According to r²SCAN+rVV10, the 119Sn Mössbauer spectrum of SrSn3S4 (space group Pm) has an average Mössbauer isomer shift (IS) referenced to CaSnO3 or SnO2 of 3.31 mm/s.
According to r²SCAN, the 119Sn Mössbauer resonance in monoclinic Pt7Sn3 (space group C2/m) has an average Mössbauer isomer shift (IS) referenced to CaSnO3 or SnO2 of 1.50 mm/s.